Computed values

diamond cubic Si [No. 227] / GGA-PBEsol / conventional cell volume 161.0 Å³ / number of atoms in the cell 8